With r²SCAN+rVV10, we obtain for a-Ge10S20Sb28Se42 (remark: a learned potential made the glass; this method failed its lab check; its conductivities tend to be low) an Allen–Feldman κ at 100 K of 0.141 W/(m·K), an Allen–Feldman κ at 150 K of 0.151 W/(m·K), an Allen–Feldman κ at 200 K of 0.155 W/(m·K), an Allen–Feldman κ at 250 K of 0.158 W/(m·K), an Allen–Feldman κ at 400 K of 0.160 W/(m·K) and an Allen–Feldman κ at 500 K of 0.161 W/(m·K).